[r²SCAN with HSE06 band edges] BeGeN2 [Pna21], Li on Be's site (remark: further charges may be stable): charge-state transition level (0/1-) referenced to the VBM = 0.74 eV, charge-state transition level (0/1-) under the CBM = 4.29 eV
[r2SCAN] HfSiO4 [I41/amd], Ti on Hf's site next to a vacancy of Si (remark: the host may rearrange around Ti_Hf–v_Si(+1); a lower state of Ti_Hf–v_Si(+1) may be missing; Ti_Hf–v_Si can rearrange into a lower defect): charge-state transition level (1+/1-) referenced to the VBM = 1.42 eV
[r2SCAN] rutile SnO2, Si(Sn) defect: charge-state transition level (1+/0) referenced to the VBM = -0.10 eV
[r²SCAN with HSE06 band edges] SrCaZnP2 [Cmc2_1], Cr(Zn) defect: charge-state transition level (1+/0) referenced to the VBM = 0.19 eV, charge-state transition level (1+/0) under the CBM = 0.81 eV, charge-state transition level (0/1-) referenced to the VBM = 0.70 eV, charge-state transition level (0/1-) under the CBM = 0.31 eV
[r2SCAN] wurtzite AlN [P63mc], Ca on Al's site next to interstitial H: charge-state transition level (1+/0) referenced to the VBM = 0.04 eV, charge-state transition level (0/2-) referenced to the VBM = 3.55 eV
[HSE06] Sr2CuO2Br [R-3m], interstitial H: charge-state transition level (1+/0) referenced to the VBM = 2.42 eV, charge-state transition level (1+/0) under the CBM = 1.77 eV, charge-state transition level (0/1-) referenced to the VBM = 2.64 eV, charge-state transition level (0/1-) under the CBM = 1.55 eV
[r2SCAN] a-LaHfO (atomic ratio La:Hf:O = 18.2:18.2:63.6), N(i) defect, site-averaged (remark: the same calculation in HSE06 failed its lab check; a learned potential made the glass): charge-state transition level (1+/0) referenced to the VBM = 1.64 eV, charge-state transition level (0/1-) referenced to the VBM = 1.70 eV, charge-state transition level (1-/2-) referenced to the VBM = 2.34 eV, charge-state transition level (2-/3-) referenced to the VBM = 1.69 eV, charge-state transition level (1+/1-) referenced to the VBM = 1.67 eV, charge-state transition level (1-/3-) referenced to the VBM = 2.01 eV
[HSE06] calcium ferrite-type MgAl2O4 [Pnma], V(Al) defect, Wyckoff site 4c, atomic coordinates 0.06, 0.25, 0.38 (remark: further charges may be stable): charge-state transition level (1+/1-) referenced to the VBM = 1.34 eV, charge-state transition level (1+/1-) under the CBM = 5.79 eV, charge-state transition level (1-/2-) referenced to the VBM = 1.40 eV, charge-state transition level (1-/2-) under the CBM = 5.73 eV, charge-state transition level (2-/3-) referenced to the VBM = 1.97 eV, charge-state transition level (2-/3-) under the CBM = 5.16 eV
[DD-RSH-CAM] Ga2SiS [I-42d], Mg(Ga) defect: charge-state transition level (1+/0) referenced to the VBM = 0.36 eV, charge-state transition level (1+/0) under the CBM = 1.77 eV, charge-state transition level (0/1-) referenced to the VBM = 0.81 eV, charge-state transition level (0/1-) under the CBM = 1.32 eV
[r2SCAN] quartz (SiO2) [P3_221], Hf(Si)–Na(i) complex (remark: the host may rearrange around Hf_Si–Na_i(-1)): charge-state transition level (1+/1-) referenced to the VBM = 5.45 eV
[r²SCAN+rVV10 with HSE06 band edges] Hg2ZnTe3 [Cc], Li(Zn) defect: charge-state transition level (0/1-) referenced to the VBM = 0.01 eV, charge-state transition level (0/1-) under the CBM = 0.65 eV
[r²SCAN+rVV10 with HSE06 band edges] β-Tl2TeO3, Nb(Te) defect: charge-state transition level (1+/1-) referenced to the VBM = 1.81 eV, charge-state transition level (1+/1-) under the CBM = 1.29 eV
[DD-RSH-CAM] BaTi2O5 [Pnma], O(i) defect: charge-state transition level (2+/1+) referenced to the VBM = 1.65 eV, charge-state transition level (2+/1+) under the CBM = 4.38 eV, charge-state transition level (1+/0) referenced to the VBM = 2.13 eV, charge-state transition level (1+/0) under the CBM = 3.89 eV, charge-state transition level (0/2-) referenced to the VBM = 4.12 eV, charge-state transition level (0/2-) under the CBM = 1.91 eV
[r²SCAN+rVV10 with HSE06 band edges] In2TeSe4 [I4/m], V(Se) defect (remark: further charges may be stable): charge-state transition level (2+/0) referenced to the VBM = 0.52 eV, charge-state transition level (2+/0) under the CBM = 1.53 eV, charge-state transition level (0/2-) referenced to the VBM = 1.71 eV, charge-state transition level (0/2-) under the CBM = 0.34 eV
[r²SCAN+rVV10 with HSE06 band edges] anti-Ruddlesden-Popper Ca4Sb2O [I4/mmm], La(Ca) defect, site multiplicity 4, Wyckoff letter e, coordinates 0 0 0.17: charge-state transition level (1+/0) referenced to the VBM = 1.53 eV, charge-state transition level (1+/0) under the CBM = 0.01 eV
[r²SCAN+rVV10 with HSE06 band edges] BaP3 [C2/m], C(P) defect, 4i site at (0.41, 0, 0.02): charge-state transition level (1+/0) referenced to the VBM = 0.27 eV, charge-state transition level (1+/0) under the CBM = 0.90 eV, charge-state transition level (0/1-) referenced to the VBM = 0.81 eV, charge-state transition level (0/1-) under the CBM = 0.36 eV
[HSE06] ordered ZnSe0.5S0.5 [R3m], H(i) defect: charge-state transition level (1+/1-) referenced to the VBM = 1.77 eV, charge-state transition level (1+/1-) under the CBM = 0.85 eV
[HSE06] BaCuScS3 [Cmcm], Mg(Cu) defect: charge-state transition level (1+/0) referenced to the VBM = 1.74 eV, charge-state transition level (1+/0) under the CBM = 0.03 eV
[r²SCAN+rVV10 with HSE06 band edges] HgGa4Sb4Te [R3m], V(Te) defect: charge-state transition level (0/1-) referenced to the VBM = 0.20 eV, charge-state transition level (0/1-) under the CBM = 0.37 eV, charge-state transition level (1-/2-) referenced to the VBM = 0.33 eV, charge-state transition level (1-/2-) under the CBM = 0.25 eV
[DD-RSH-CAM] tellurite (TeO2), Te(i) defect (remark: further charges may be stable): charge-state transition level (4+/2+) referenced to the VBM = 1.46 eV, charge-state transition level (4+/2+) under the CBM = 2.58 eV, charge-state transition level (2+/0) referenced to the VBM = 2.57 eV, charge-state transition level (2+/0) under the CBM = 1.48 eV
[r2SCAN] InGaZnO4 [P2/m], V(O)–V(Zn) complex, ordered alloy structure (remark: at or just beyond a band edge in HSE06): charge-state transition level (0/2-) referenced to the VBM = 2.20 eV
[HSE06] Ba3Sc(CO3)F7 [Cmcm], Mg(Sc) defect: charge-state transition level (0/1-) referenced to the VBM = 1.25 eV, charge-state transition level (0/1-) under the CBM = 5.90 eV
[PBE0] HfO2 [Pca2_1], V(Hf)–H(i) complex: charge-state transition level (1-/3-) referenced to the VBM = 2.08 eV
[DD-RSH-CAM] 4H-SiC, Zn(C) defect, Wyckoff position 2b at (1/3, 2/3, 0.44) (remark: further charges may be stable): charge-state transition level (4+/3+) referenced to the VBM = 0.48 eV, charge-state transition level (4+/3+) under the CBM = 2.88 eV, charge-state transition level (3+/2+) referenced to the VBM = 0.78 eV, charge-state transition level (3+/2+) under the CBM = 2.58 eV, charge-state transition level (2+/1+) referenced to the VBM = 1.09 eV, charge-state transition level (2+/1+) under the CBM = 2.27 eV